Calculated properties

CaFe2O4-type BaDy2O4, at 300 K
functional: r2SCAN
grain-interior phonon thermal conductivity parallel to a at 100 nm grain size: 2.8 W/mK
intragranular κ_lat along the b axis (grain size 100 nm): 6.7 W/mK
c-axis lattice thermal conductivity of a single 100 nm grain: 2.4 W/mK

Ba2RhAg2 (space group C2/m)
functional: r2SCAN
⟨ε_2^inter⟩ (800–2500 nm): 21